Calculated properties

Crystal & Symmetry & Functional & Remark & Energy of mixing ΔE_mix (reference states: KLiZnTe2 and KLiMgTe2, both in space group P3m1) [meV per atom] \\
\hline
monoclinic K2Li2MgZnTe4 & No. 8 & DFT-LDA & doubtful: it includes the strain energy of another functional's geometry & 2.729 \\